r2SCAN gives LaCH in C2/m a hull distance of 0.0 meV per atom, an E$_{coh}$ of 5.18 eV atom⁻¹, a DOS at the Fermi level of 0.30 per eV per atom, a Sommerfeld constant without mass enhancement of 2.13 mJ/(mol K²) and a ρ$_{calc}$ of 5.16 g/cm³.

PET-MAD, harmonic, at constant volume, on a structure that the potential relaxed and DFT didn't gives Cu4 O4 S1 Te1 in P4/n a MLIP harmonic C$_{V}$(298 K) of 196 J/(mol K).

r2SCAN predicts that Cu1 Hf3 Zn8 in R3m has a hull distance of 78 meV per atom, an E$_{coh}$ of 3.07 eV atom⁻¹, a DOS at the Fermi level of 0.38 per eV per atom, a Sommerfeld constant without mass enhancement of 10.7 mJ/(mol K²), a ρ$_{calc}$ of 10.03 g/cm³ and an energy of formation including the spin-orbit interaction of -0.170 eV atom⁻¹.

PBEsol+DMFT gives As1 Ge1 Ni1 Zr1 in P4/nmm (+2.25% shear, axes [110] and [001]) a γ of 7.612 mJ/(mol K²).